DFT results

Calculations on cubic Fe2Pt2O7 [Fd-3m] with r2SCAN+U yield a distance to the next valence band of its spin of 0.34 eV. With DFT (r2SCAN), we obtain for orthorhombic FeSb2 [Pnnm] a net spin moment (with spin-orbit coupling) of 0.42 μB per formula unit. Calculations on orthorhombic MgPtGa4 [Cmcm] with DFT (r2SCAN) yield a resistivity times mean free path along worst axis of 21.2 ×10⁻¹⁶ Ω m². With r2SCAN with spin–orbit coupling, we obtain for tetragonal CsPb2Cl5 [I4/mcm] a valence spin splitting of 0.00 meV, a valence spin splitting coefficient α of 0.00 eV Å, a conduction spin splitting of 0.00 meV and a conduction spin splitting coefficient α of 0.00 eV Å.